DFT results

When Ti2VIn [P4/mmm] is calculated with r²SCAN, the λ at the reflectance dip is 690 nm and the R_min at the reflectivity dip is 48 %. When CsNiS [C2/m] is calculated with r2SCAN+rVV10, the λ at the reflectance dip is 640 nm and the R_min at the reflectivity dip is 12 %. When Cs3RbTl2F9 [P-3m1] is calculated with r²SCAN, the λ at the reflectance dip is 500 nm and the R_min at the reflectivity dip is 2 %. We ran r²SCAN on Y2RhIr [P4/mmm] and found that its λ at the reflectance dip is 480 nm and its R_min at the reflectivity dip is 31 %. We ran r²SCAN on MgCo6Ge6 [Immm] and found that its λ at the reflectance dip is 410 nm and its R_min at the reflectivity dip is 39 %. We ran r²SCAN on La6Au5Zn [Immm] and found that its λ at the reflectance dip is 740 nm and its R_min at the reflectivity dip is 57 %. When Sc6Ge2AsTe3 [C2/m] is calculated with r²SCAN, the λ at the reflectance dip is 510 nm and the R_min at the reflectivity dip is 36 %. When Ti3C2O [C2/m] is calculated with r²SCAN, the λ at the reflectance dip is 560 nm and the R_min at the reflectivity dip is 27 %. We ran r²SCAN on Sc3Ir5Si2 [P4/mbm] and found that its λ at the reflectance dip is 490 nm and its R_min at the reflectivity dip is 42 %. When SrV2As2 [I4/mmm] is calculated with r²SCAN, the λ at the reflectance dip is 550 nm and the R_min at the reflectivity dip is 31 %. When BaMg2Ga2 [I4/mmm] is calculated with r²SCAN, the λ at the reflectance dip is 400 nm and the R_min at the reflectivity dip is 42 %. We ran r²SCAN on Na3Li4Sn2 [P-3m1] and found that its λ at the reflectance dip is 530 nm and its R_min at the reflectivity dip is 25 %. When ZrIrSn [P-62c] is calculated with r²SCAN, the λ at the reflectance dip is 440 nm and the R_min at the reflectivity dip is 46 %. We ran r²SCAN on LiSmSn2 [Cmcm] and found that its λ at the reflectance dip is 460 nm and its R_min at the reflectivity dip is 49 %. We ran r²SCAN on dimolybdenum nitride [R-3m] and found that its λ at the reflectance dip is 550 nm and its R_min at the reflectivity dip is 48 %. We ran r²SCAN on Ba2InSn7 [P-4m2] and found that its λ at the reflectance dip is 660 nm and its R_min at the reflectivity dip is 60 %. We ran r2SCAN+rVV10 on Y4GeBi2Se [P2/m] and found that its λ at the reflectance dip is 490 nm and its R_min at the reflectivity dip is 34 %. When Y3Mg3Pd2Ga [P-62m] is calculated with r²SCAN, the λ at the reflectance dip is 420 nm and the R_min at the reflectivity dip is 50 %. When MgAg2Au [F-43m] is calculated with r²SCAN, the λ at the reflectance dip is 460 nm and the R_min at the reflectivity dip is 62 %. When CaScPt2Ga2 [P-3m1] is calculated with r²SCAN, the λ at the reflectance dip is 500 nm and the R_min at the reflectivity dip is 40 %. We ran r²SCAN on Y3Pt7Si4 [C2/m] and found that its λ at the reflectance dip is 580 nm and its R_min at the reflectivity dip is 44 %. When Mg3RhIn2 [Cmmm] is calculated with r²SCAN, the λ at the reflectance dip is 480 nm and the R_min at the reflectivity dip is 63 %. When V2CrMn3 [P4/mmm] is calculated with r²SCAN, the λ at the reflectance dip is 510 nm and the R_min at the reflectivity dip is 43 %. We ran r²SCAN on Zr3Rh2Au3 [P-62m] and found that its λ at the reflectance dip is 550 nm and its R_min at the reflectivity dip is 41 %. When ordered NiGa0.2Al0.8 [P4/mmm] is calculated with r²SCAN, the λ at the reflectance dip is 620 nm and the R_min at the reflectivity dip is 31 %. When NiPt2O6 [P-31m] is calculated with r2SCAN+U, the λ at the reflectance dip is 610 nm and the R_min at the reflectivity dip is 18 %. We ran r²SCAN on Ti6NiS2 [P-62m] and found that its λ at the reflectance dip is 410 nm and its R_min at the reflectivity dip is 50 %. We ran r²SCAN on SrPdN [P4_2/mmc] and found that its λ at the reflectance dip is 520 nm and its R_min at the reflectivity dip is 21 %. We ran r²SCAN on Sc2Ni [Pnma] and found that its λ at the reflectance dip is 420 nm and its R_min at the reflectivity dip is 43 %. We ran r²SCAN on YPdSn [P-62m] and found that its λ at the reflectance dip is 480 nm and its R_min at the reflectivity dip is 42 %. When TiSnBi [Fddd] is calculated with r²SCAN, the λ at the reflectance dip is 480 nm and the R_min at the reflectivity dip is 55 %. When ZrTi2Co [Cmcm] is calculated with r²SCAN, the λ at the reflectance dip is 410 nm and the R_min at the reflectivity dip is 53 %.